Calculated properties

r2SCAN+rVV10 run on amorphous Ta93Si7 oxide (remark: a learned potential made the glass) finished: Born effective charge averaged over O atoms = -2.42 e, Born effective charge averaged over Si atoms = 4.20 e, Born effective charge averaged over Ta atoms = 6.10 e
r2SCAN+rVV10 run on amorphous Al77Hf17Sr6 oxide (remark: a learned potential made the glass) finished: Born effective charge averaged over Al atoms = 2.82 e, Born effective charge averaged over Hf atoms = 4.50 e, Born effective charge averaged over O atoms = -1.99 e, Born effective charge averaged over Sr atoms = 2.51 e
r2SCAN+rVV10 run on Hf–Sc–O–N glass (30.3 at.% Hf, 6.7 at.% Sc, 47.9 at.% O and 15.1 at.% N) (remark: a learned potential made the glass) finished: Born effective charge averaged over Hf atoms = 4.91 e, Born effective charge averaged over N atoms = -3.23 e, Born effective charge averaged over O atoms = -2.62 e, Born effective charge averaged over Sc atoms = 3.81 e
r2SCAN+rVV10 run on amorphous Hf54Zr27Y10Si9 oxide (remark: a learned potential made the glass) finished: Born effective charge averaged over Hf atoms = 4.95 e, Born effective charge averaged over O atoms = -2.43 e, Born effective charge averaged over Si atoms = 3.53 e, Born effective charge averaged over Y atoms = 3.99 e, Born effective charge averaged over Zr atoms = 5.04 e
r2SCAN+rVV10 run on Hf–Ti–O glass (25.7 at.% Hf, 7.7 at.% Ti and 66.7 at.% O) (remark: a learned potential made the glass) finished: Born effective charge averaged over Hf atoms = 5.14 e, Born effective charge averaged over O atoms = -2.53 e, Born effective charge averaged over Ti atoms = 4.83 e
r2SCAN+rVV10 run on GeSbSe glass (atomic ratio Ge:Sb:Se = 25:35:40) (remark: a learned potential made the glass) finished: Born effective charge averaged over Ge atoms = 1.78 e, Born effective charge averaged over Sb atoms = 1.15 e, Born effective charge averaged over Se atoms = -2.15 e
r2SCAN+rVV10 run on Sn–In–Ga–Si–O glass (10.6 at.% Sn, 10.3 at.% In, 9.5 at.% Ga, 6.2 at.% Si and 63.4 at.% O) (remark: a learned potential made the glass) finished: Born effective charge averaged over Ga atoms = 2.98 e, Born effective charge averaged over In atoms = 3.28 e, Born effective charge averaged over O atoms = -1.96 e, Born effective charge averaged over Si atoms = 3.34 e, Born effective charge averaged over Sn atoms = 3.94 e
r2SCAN+rVV10 run on Al–Si–O glass (21.8 at.% Al, 15.2 at.% Si and 63 at.% O) (remark: a learned potential made the glass) finished: Born effective charge averaged over Al atoms = 2.72 e, Born effective charge averaged over O atoms = -1.70 e, Born effective charge averaged over Si atoms = 3.15 e
r2SCAN+rVV10 run on Al–Ti–Mg–O glass (28.2 at.% Al, 7.5 at.% Ti, 3.5 at.% Mg and 60.8 at.% O) (remark: a learned potential made the glass) finished: Born effective charge averaged over Al atoms = 2.88 e, Born effective charge averaged over Mg atoms = 2.11 e, Born effective charge averaged over O atoms = -1.97 e, Born effective charge averaged over Ti atoms = 4.21 e
r2SCAN+rVV10 run on amorphous Sn57In35Zn8 oxide (remark: a learned potential made the glass) finished: Born effective charge averaged over In atoms = 3.32 e, Born effective charge averaged over O atoms = -2.10 e, Born effective charge averaged over Sn atoms = 4.06 e, Born effective charge averaged over Zn atoms = 2.22 e
r2SCAN+rVV10 run on amorphous Sb24S76 (remark: a learned potential made the glass) finished: Born effective charge averaged over S atoms = -0.92 e, Born effective charge averaged over Sb atoms = 2.92 e
r2SCAN+rVV10 run on Sn–Al–Ga–O glass (18.5 at.% Sn, 10.9 at.% Al, 6.9 at.% Ga and 63.7 at.% O) (remark: a learned potential made the glass) finished: Born effective charge averaged over Al atoms = 2.97 e, Born effective charge averaged over Ga atoms = 3.02 e, Born effective charge averaged over O atoms = -2.01 e, Born effective charge averaged over Sn atoms = 4.02 e
r2SCAN+rVV10 run on Si–B–O–N glass (30.4 at.% Si, 6.7 at.% B, 47.2 at.% O and 15.7 at.% N) (remark: a learned potential made the glass; the cells have voids) finished: Born effective charge averaged over B atoms = 2.09 e, Born effective charge averaged over N atoms = -2.01 e, Born effective charge averaged over O atoms = -1.69 e, Born effective charge averaged over Si atoms = 3.20 e
r2SCAN+rVV10 run on Ta–Ge–Ti–O glass (16 at.% Ta, 8 at.% Ge, 6.7 at.% Ti and 69.3 at.% O) (remark: a learned potential made the glass) finished: Born effective charge averaged over Ge atoms = 4.00 e, Born effective charge averaged over O atoms = -2.35 e, Born effective charge averaged over Ta atoms = 6.07 e, Born effective charge averaged over Ti atoms = 4.92 e
r2SCAN+rVV10 run on Si–Zr–O glass (26.7 at.% Si, 6.7 at.% Zr and 66.7 at.% O) (remark: a learned potential made the glass; the cells have voids) finished: Born effective charge averaged over O atoms = -1.77 e, Born effective charge averaged over Si atoms = 3.36 e, Born effective charge averaged over Zr atoms = 4.25 e
r2SCAN+rVV10 run on Al–La–O glass (27.6 at.% Al, 12.4 at.% La and 60 at.% O) (remark: a learned potential made the glass) finished: Born effective charge averaged over Al atoms = 2.70 e, Born effective charge averaged over La atoms = 3.95 e, Born effective charge averaged over O atoms = -2.05 e